Simulation summary

quartz (SiO2) (P3221) by PET-OMAD-S (machine-learned potential) → volume of the conventional unit cell 116.0 Å³, number of formula units Z 3
rhombohedral MgZnO2 (R-3m) by GGA-PBE → conventional cell volume (hexagonal axes, 12 atoms) 118.7 Å³
KPN2 (Fd-3m) by PET-MAD-S 1.6+D3(BJ) (machine-learned potential) → cell volume (Z = 8) 404.1 Å³
monoclinic Zr10C9 (C2/c) by r²SCAN → unit cell volume (76 atoms) 1050 Å³
Rb2Ag2USe4 (C2/m) by r2SCAN+rVV10 → cell volume 500.9 Å³, number of atoms in the cell 18
tetragonal InPS4 (I-4) by SCAN → cell volume V 296.0 Å³, number of atoms in the cell 12
cubic Ni7Au (Fm-3m) by OFR2 → unit cell volume 361.6 Å³, number of atoms in the cell 32, volume per atom 11.30 Å³
cubic Nb3Au (Pm-3n) by LDA → unit cell volume (Z = 2) 137.7 Å³, volume per atom 17.21 Å³
triclinic LuWO4Cl (P-1) by r²SCAN → volume of the conventional unit cell 235.6 Å³, number of atoms in the cell 14
Ti2Fe3Ga (P63/mmc) by PET-OMat-S (machine-learned potential) → volume of the unit cell (Z = 2) 158.7 Å³
orthorhombic MoW2 (Fmmm) by MACE-MPA-0 (machine-learned potential) → cell volume 191.0 Å³, number of formula units Z 4
cubic MoFe3Te4 (P-43m) by GGA-PBEsol → unit-cell volume 187.5 Å³, number of formula units Z 1, volume per atom 23.43 Å³
Mn2Se2S (Fddd) by r²SCAN → unit cell volume 1624 Å³, number of formula units Z 16, volume per atom 20.30 Å³
A15 V3Al by PET-OMat-S (machine-learned potential) → volume of the conventional unit cell 111.1 Å³, number of atoms in the cell 8, volume per atom 13.89 Å³
Na2Pb3S4 (C2/m) by r2SCAN+rVV10 → unit-cell volume (18 atoms) 486.2 Å³, volume per atom 27.01 Å³
orthorhombic SrCrOF4 (Fdd2) by PBE+U → unit-cell volume (Z = 16) 1550 Å³
monoclinic Ga4AlIn3As4Sb4 (Cm) by PET-OMAD-S (machine-learned potential) → cell volume V (32 atoms) 901.8 Å³, volume per atom 28.18 Å³
hollandite-type KIr4O8 (C2/m) by r²SCAN → volume of the unit cell 325.0 Å³, number of atoms in the cell 26
cubic NaIn2AlF6 (Fm-3m) by HSE06 → unit cell volume (40 atoms) 592.0 Å³
cubic Ta2MoRe (Fm-3m) by LDA → volume of the conventional unit cell 252.6 Å³, number of atoms in the cell 16
triclinic BaTi10O20 (P-1) by r2SCAN+U → volume of the unit cell 769.4 Å³, number of atoms in the cell 62
tetragonal Th4Te5 (I4/m) by r²SCAN → unit cell volume 604.3 Å³, number of formula units Z 2
Sr2CaWO6 (P21/c) by SCAN → volume of the unit cell (Z = 2) 274.4 Å³
BaOsGeO6 (P-31m) by MACE-MPA-0 (machine-learned potential) → cell volume V (18 atoms) 277.2 Å³, volume per atom 15.40 Å³
monoclinic La6Co2N (C2/m) by SevenNet-0 (machine-learned potential) (remark: doubtful: it relaxed to a cell whose proportions differ from the given one's by over 8%) → cell volume V 504.8 Å³, number of formula units Z 2
rhombohedral YSiO (R-3m) by vdW-DF2 → volume of the conventional unit cell (hexagonal axes, 18 atoms) 330.1 Å³, volume per atom 18.34 Å³
tetragonal SnTiO3 (P4mm) by WC → volume of the conventional unit cell 64.57 Å³, number of formula units Z 1, volume per atom 12.91 Å³
rhombohedral PtPdAgB (R3m) by GGA-PBEsol → cell volume (hexagonal axes, 12 atoms) 167.0 Å³, volume per atom 13.91 Å³
ZB GaAs by r²SCAN → cell volume 183.2 Å³, number of formula units Z 4
CsCl-type AuLu by AM05 → cell volume 41.70 Å³, number of formula units Z 1
cubic IrPdHf2 (Fm-3m) by vdW-DF2 → cell volume V (16 atoms) 306.2 Å³
tetragonal Fe4MnRuPt4Ni2 (P4mm) by HSE06 (remark: doubtful) → unit cell volume (12 atoms) 165.3 Å³, volume per atom 13.78 Å³